{"compound": "NH4Li2Be2F7", "space_group": "Pnma", "method": "DFT-r2SCAN", "electron m* (∥ b) [m_0]": 0.64, "electron mass parallel to the c-axis [m_0]": 0.65, "me* along a [m_0]": 0.67}